Calculated properties

At the r2SCAN+rVV10 level, Rb₂KPbBr₆ [P2₁/c] shows a magnetic moment of 0.00 Bohr magnetons per atom.
According to r2SCAN+rVV10, KRh₆Ga₄Te₂ [P4/mmm] (remark: the magnetic order is undecided) has a magnetic moment of 0.03 Bohr magnetons per atom.
At the r2SCAN+rVV10 level, Tl₃Bi₃NpSe₈ [R3̄m] shows a magnetic moment of 0.00 Bohr magnetons per atom.
According to r²SCAN, Sr₂La₃Fe₂Nb₂P₂N₇ [I4/mmm] has a magnetic moment of 0.00 Bohr magnetons per atom.
At the r²SCAN level, CaBe2Ge2-type ThCo₂P₂ shows a magnetic moment of 0.00 Bohr magnetons per atom.
At the r²SCAN level, Mn₂PdN [Pmmn] shows a magnetic moment of 0.00 Bohr magnetons per atom.
At the r²SCAN level, MgMnIr₂ [P4/mmm] shows a magnetic moment of 0.00 Bohr magnetons per atom.
According to r²SCAN, Er₃TlN [Pm3̄m] (remark: 4f moments left out) has a magnetic moment of 0.00 Bohr magnetons per atom.
At the r2SCAN+rVV10 level, Rb3UPu3S8 [R-3m] shows a magnetic moment of 1.13 Bohr magnetons per atom.
At the r²SCAN level, PdSc4Ge3O14 [R-3m] shows a magnetic moment of 0.00 Bohr magnetons per atom.
At the r²SCAN level, Cr₅Rh [P4/mmm] shows a magnetic moment of 0.53 Bohr magnetons per atom.
According to r²SCAN, cubic LaTiO₃ has a magnetic moment of 0.00 Bohr magnetons per atom. In the lab, LaTiO3 (phase not stated) shows a saturation moment per atom of 0.0014 μB (polycrystal, 4.2 K, weak ferromagnet, approximate value).
According to r2SCAN+rVV10, MnN₂F₂ [C2/m] has a magnetic moment of 1.00 Bohr magnetons per atom.
According to r2SCAN+rVV10, Ba4InO [Cmcm] (remark: the magnetic order is undecided) has a magnetic moment of 0.17 Bohr magnetons per atom.
At the LDA level, PdNi4In [P-6m2] shows a magnetic moment of 0.14 Bohr magnetons per atom.
According to r²SCAN, FeAl₂O₄ [Fd3̄m] (remark: in its own antiferromagnetic order) has a magnetic moment of 0.00 Bohr magnetons per atom.